Simulation summary

Within r2SCAN, ordered ZnSe0.25S0.75 [No. 160] is found to have a maximum longitudinal piezoelectric stress coefficient of 0.12 C/m², an effective d33 along the optimum direction of 1.2 pC/N, a highest shear-mode piezoelectric charge coefficient of 1.9 pC/N, a magnitude of the hydrostatic piezoelectric coefficient dh of 0.2 pC/N, an effective g33 along the optimum direction of 15.3 mV m/N and a maximum thickness-mode electromechanical coupling coefficient k_t² of 0.1 %. Within r2SCAN, ZnTiSb2O6 [No. 1] is found to have a maximum longitudinal piezoelectric stress coefficient of 4.01 C/m², an effective g33 along the optimum direction of 220 mV m/N, a maximum thickness-mode electromechanical coupling coefficient k_t² of 54.4 %, a max. thickness-shear k² of 62.6 %, a max. e31,f (clamped film) of 4.64 C/m² and a maximum piezoelectric energy-harvesting figure of merit (FOM) of 30.9 GPa.